Calculated properties

According to r²SCAN+U, Ba3CrNb2O9 (P-3m1, #164) has a phonon entropy Sph(50 K) of 20 J/(mol K), a phonon entropy Sph(100 K) of 80 J/(mol K), a phonon entropy Sph(200 K) of 212 J/(mol K), a phonon entropy Sph(298 K) of 322 J/(mol K), a phonon entropy Sph(600 K) of 555 J/(mol K) and a phonon entropy Sph(1000 K) of 740 J/(mol K). At the r²SCAN+U level, SrCo2(PO4)2 (P-1) shows a phonon entropy Sph(50 K) of 21 J/(mol K), a phonon entropy Sph(100 K) of 72 J/(mol K), a phonon entropy Sph(200 K) of 169 J/(mol K), a phonon entropy Sph(298 K) of 248 J/(mol K), a phonon entropy Sph(600 K) of 426 J/(mol K) and a phonon entropy Sph(1000 K) of 578 J/(mol K).